First-principles data

[r2SCAN meta-GGA] hexagonal tungsten bronze-type AlF3, inner-shell 2p electrons of Al atoms, reference: aluminium, in space group 225: electron binding energy with the valence band edge Ev taken as zero = 72.13 eV, XPS chemical shift = -0.57 eV, initial-state term of the binding energy shift ΔEB = -4.34 eV, core-level shift due to final-state effects = 3.77 eV